Simulation summary

HgMgTe2 (No. 122), light: sun, lifetime: 1, gap: HSE06, bands: semilocal
functional: a photovoltaic cell's simulation (drift-diffusion, with HSE06's gap and AMSET on r²SCAN's bands)
cell efficiency in sunlight: 18.3 %
open-circuit voltage in sunlight: 0.78 V
short-circuit current per watt in sunlight: 301 mA/W
fill factor in sunlight: 78 %